{"compound": "Li₂CdSiS₂Se₂", "space_group": "Cc, #9", "system": "-0.75% (001) biaxial strain", "method": "DFT-r2SCAN", "longest distance from Li to its first shell of neighbours [Å]": 2.530, "strain normal to the (001) plane [%]": 0.439}